Q: What does BEEF-vdW give for rock-salt BaS in Fm-3m?
A: The formation energy per atom is -2.23 eV atom⁻¹.
Experiment gives it a formation enthalpy of -464 kJ/mol (298 K).

Task: estimate the PET-OMat-S (machine-learned potential) result for Rh2MgIn in P4/mmm.
Answer: stiffness matrix element C44 78.07 GPa, Poisson's ratio from the Hill-averaged bulk and shear moduli 0.274, longitudinal wave velocity of the polycrystalline aggregate 4.981 km/s, S-wave velocity of the polycrystalline material 2.779 km/s and Debye characteristic temperature from elastic data 364.9 K

Q: What does HISS give for K2ThCu2S4 in C2/m (at 1.5 GPa)?
A: The frequency of the lowest Γ-point optical mode (negative values denote imaginary frequencies) is 76.04 cm^-1.

Q: What does DFT (r2SCAN) give for Sc₄Zr₅ in I4/mmm?
A: The unscreened Drude plasma frequency ħω_p is 3.01 eV, the lowest plasmon energy ħω_pl is 7.13 eV, the plasmonic quality factor −ε_1/ε_2 at 633 nm is 0.38, the α_s (opaque sample) is 38 %, the VLT (10 nm film) is 30 % and the spectral width of the hyperbolic regime is 0.00 eV.

Q: What does optB88-vdW give for Pd₂Cd₃ in P-3m1 (remark: without LO-TO splitting)?
A: The highest Γ-point phonon frequency is 175 cm^-1.

Q: What does hybrid DFT (HSE06) give for Cr substituting for Hf in a-Hf₃₃.₃₃O₆₆.₆₇ (at.%) (site-to-site average) (remark: this method failed its lab check; a learned potential made the glass)?
A: The effective electron–electron correlation energy U (charge state 0) is 0.60 eV and the effective electron–electron correlation energy U (charge state -1) is 1.85 eV.

Q: What does DFT (PBEsol) give for Ti₂Nb₂AgCu₅ in P4mm?
A: The formation energy per atom is 0.03 eV atom⁻¹.

Q: What does r²SCAN+rVV10 give for an orthorhombic YGe(001)/orthorhombic InPO₄(011) junction?
A: The shortest distance across the interface is 2.16 Å and the interface dipole potential step ΔV is -2.20 eV.

Q: What does DFT (r2SCAN) give for SrCrCoP₂ in I-4m2?
A: The maximum local spin magnetic moment μ_spin within a sphere is 2.34 μB.

Task: estimate the optB88-vdW result for BaPtSi₃ in I4mm.
Answer: N(E) within ~0.2 eV of E_F 0.335 states/eV per atom

Task: estimate the DFT (r2SCAN) result for La₂Pd₃Si₃ in Pmmn.
Answer: number of 3p electrons per silicon atom in filled states 2.9 and centroid of the occupied Si 3p PDOS (E_F = 0) -2.99 eV

Task: estimate the DFT (r2SCAN) result for AgAu₄Sn in C2/m.
Answer: unscreened Drude plasma frequency ħω_p 7.17 eV, smallest principal value of unscreened ħω_p 6.81 eV, plasmonic quality factor −ε_1/ε_2 at 633 nm 1.4, α_s (opaque sample) 22 %, VLT (10 nm film) 30 % and spectral width of the hyperbolic regime 0.00 eV

Task: estimate the r²SCAN+rVV10 result for Ru₅Al₆ in Immm.
Answer: N(E) within ~0.4 eV of E_F 0.673 states/eV per atom

Task: estimate the DFT (PBEsol) result for Be2Zn3SSe4 in R3m (at 4 GPa).
Answer: volume per atom 18.6 Å³/atom

Task: estimate the r²SCAN with HSE06 band edges result for a La self-interstitial in hexagonal La₂O₃ in P-3m1 (remark: further charges may be stable).
Answer: (4+/3+) level relative to the valence band maximum 0.52 eV, (4+/3+) level's depth below the conduction band minimum 4.77 eV, (3+/2+) level relative to the valence band maximum 3.96 eV and (3+/2+) level's depth below the conduction band minimum 1.33 eV

Q: What does r²SCAN+rVV10 give for Hg₂PoS in R3m?
A: The magnetic moment is 0.00 μ_B/atom.

Q: What does hybrid DFT (HSE06) give for ScHfTaO6 in P-31c (-2.25% biaxial strain in the (0001) plane, other dimensions held)?
A: The calculated minimum direct band gap is 5.532 eV, the elastic strain energy is 22.12 meV per atom and the ⟨σ_∥⟩ (tension positive) is -13.47 GPa.

Task: estimate the hybrid DFT (HSE06) result for Lu₂HfO₅ in Pnma.
Answer: calculated VBM–CBM gap 4.96 eV

Q: What does DFT (r2SCAN) give for DyTcB₂ in Pnma?
A: The G-modulus is 130 GPa and the Young's modulus (Y) is 319 GPa.

Q: What does r²SCAN+rVV10 shifted to the HSE06 gap give for C₉H₁₃NO₁₀ in P-1?
A: The photon energy hν at the 1 per micron onset of direct absorption is 4.94 eV, the calculated optical absorption onset relative to E_g is 0.07 eV, the photon energy hν at the 10 per micron onset of direct absorption is 5.58 eV, the direct-transition absorption coefficient α(589 nm) is 0.00 per μm and the photovoltaic efficiency limit of a 0.5 μm film from direct optical transitions is 0.0 %.

Q: What does G0W0 with the Bethe-Salpeter equation (from r²SCAN) give for GeSe₂S₈O₁₈F₆ in P-1?
A: The calculated optical bandgap at the G0W0/BSE level is 3.16 eV, the lowest G₀W₀-BSE excitation energy at Q = 0 is 3.17 eV and the calculated E_b of the optical-gap exciton is 1.54 eV.

Q: What does r²SCAN+U give for BeMoF5 in C2/c?
A: The formation energy per atom is -3.09 eV atom⁻¹.

Task: estimate the r²SCAN+rVV10 result for KBaAs in F-43m.
Answer: calculated VBM–CBM gap 1.27 eV

Task: estimate the DFT (r2SCAN) result for InGaAlN₃ in P-4m2 (Pmm2 ordering, 40% unlike pairs) (remark: doubtful: a label or description may not fit the structure that was computed).
Answer: E_rel (reference: Pmm2 ordering, 60% unlike pairs) 3.915 meV per atom

Task: estimate the DFT (LDA) result for Cs₂Sr₂AsSb in P4mm.
Answer: CBM effective mass 0.21 mₑ

Task: estimate the r²SCAN+U result for FeAu₂ScO₆ in C2/c.
Answer: CBM effective mass 1.00 mₑ

Q: What does DFT (r2SCAN) give for SrLaRhO₄ in I4mm?
A: The Sr 4d projected DOS at the Fermi level (states/eV per Sr atom) is 0.006, the La 5d projected DOS at the Fermi level (states/eV per La atom) is 0.005, the La 4f projected DOS at the Fermi level (states/eV per La atom) is 0.001, the Rh 4d projected DOS at the Fermi level (states/eV per Rh atom) is 0.19 and the O 2p projected DOS at the Fermi level (states/eV per O atom) is 0.022.

Task: estimate the r²SCAN+rVV10 result for CuC₁₀N₃H₉Cl₂ in C2.
Answer: average self-force constant of Cu 175 N/m, average self-force constant of C 809 N/m, average self-force constant of N 699 N/m, average self-force constant of H 235 N/m and average self-force constant of Cl 60 N/m

Task: estimate the DFT (r2SCAN) result for Mn₃Co (101) in I4/mmm (terminated by half a plane of Mn, with Mn, Mn and Co beneath).
Answer: outward relaxation of surface Mn atoms relative to the slab center -0.11 Å

Q: What does optB86b-vdW give for Cu₂GeSb₂S₆ in Cmc2₁ (without spin polarization)?
A: The volume per atom is 23.5 Å³/atom.

Q: What does DFT (r2SCAN) give for HfTi₂Ag in P4/mmm?
A: The mean Bader basin volume V_Bader of Ti is 14.7 Å³ and the mean Bader basin volume V_Bader of Ag is 22.9 Å³.

Task: estimate the r²SCAN+rVV10 result for PdPt₂Se₆ in P-31m.
Answer: G-modulus 33.2 GPa, Young's modulus (Y) 83.5 GPa, negative ratio of transverse to axial strain 0.26, ρ 8.77 g cm⁻³, B 41.1 GPa and universal anisotropy 3.6